Computed values

C3 In3 Sc4 Y2 (space group No. 15) by r²SCAN => field gradient Vzz (Y) 2.30 ×10²¹ V/m², field gradient's asymmetry (Y) 0.28
Ca2 In3 La1 (space group No. 65) by r²SCAN => field gradient Vzz (La) -2.40 ×10²¹ V/m², field gradient's asymmetry (La) 0.55, quadrupole coupling size (La) 11.9 MHz, highest NQR line (La) 2.48 MHz
Ag1 Ba3 N1 (space group No. 194) by r2SCAN+rVV10 => field gradient Vzz (N) -0.84 ×10²¹ V/m², field gradient's asymmetry (N) 0.00, quadrupole coupling size (N) 0.417 MHz, highest NQR line (N) 0.312 MHz
Ca6 N1 Se1 Sn2 (space group No. 225) by r2SCAN+rVV10 => field gradient Vzz (Ca) -6.68 ×10²¹ V/m², field gradient's asymmetry (Ca) 0.00, quadrupole coupling size (Ca) 6.59 MHz, highest NQR line (Ca) 1.41 MHz, field gradient Vzz (Sn) 0.00 ×10²¹ V/m², field gradient Vzz (N) 0.00 ×10²¹ V/m²
TlInAl2Cl8 (space group R-3) by r2SCAN+rVV10 => field gradient Vzz (Tl) -7.57 ×10²¹ V/m², field gradient's asymmetry (Tl) 0.00, field gradient Vzz (In) 0.58 ×10²¹ V/m², field gradient's asymmetry (In) 0.00, quadrupole coupling size (In) 10.8 MHz, highest NQR line (In) 1.79 MHz
Cs2 O12 Ru1 U3 (space group No. 166) by r²SCAN => field gradient Vzz (Cs) 0.91 ×10²¹ V/m², field gradient's asymmetry (Cs) 0.27, quadrupole coupling size (Cs) 0.075 MHz, highest NQR line (Cs) 0.016 MHz, field gradient Vzz (Ru) 8.42 ×10²¹ V/m², field gradient's asymmetry (Ru) 0.01
Ir2 Mg1 Ni1 (space group No. 12) by r²SCAN => field gradient Vzz (Mg) -1.92 ×10²¹ V/m², field gradient's asymmetry (Mg) 0.47, quadrupole coupling size (Mg) 9.26 MHz, highest NQR line (Mg) 2.67 MHz, field gradient Vzz (Ni) 1.55 ×10²¹ V/m², field gradient's asymmetry (Ni) 0.47
Al4 Pt2 Sr1 (space group No. 62) by r²SCAN => field gradient Vzz (Sr) 4.48 ×10²¹ V/m², field gradient's asymmetry (Sr) 0.59, quadrupole coupling size (Sr) 33.1 MHz, highest NQR line (Sr) 5.35 MHz
Fe3 Ga16 Sc4 (space group No. 123) by r²SCAN => field gradient Vzz (Sc) 1.04 ×10²¹ V/m², field gradient's asymmetry (Sc) 0.59, quadrupole coupling size (Sc) 5.56 MHz, highest NQR line (Sc) 1.15 MHz
Fe1 Ga3 Hf4 (space group No. 25) by r²SCAN => field gradient Vzz (Fe) 2.77 ×10²¹ V/m², field gradient's asymmetry (Fe) 0.66
Ir3 La2 Mn1 Sb4 (space group No. 115) by r²SCAN => field gradient Vzz (La) -2.29 ×10²¹ V/m², field gradient's asymmetry (La) 0.91, quadrupole coupling size (La) 11.4 MHz, highest NQR line (La) 2.23 MHz, field gradient Vzz (Mn) -0.66 ×10²¹ V/m², field gradient's asymmetry (Mn) 0.00
Cs2Cr(SO4)2·6H2O (space group No. 14) by r2SCAN+U => field gradient Vzz (Cs) 2.48 ×10²¹ V/m², field gradient's asymmetry (Cs) 0.48, quadrupole coupling size (Cs) 0.205 MHz, highest NQR line (Cs) 0.043 MHz, field gradient Vzz (Cr) -5.79 ×10²¹ V/m², field gradient's asymmetry (Cr) 0.25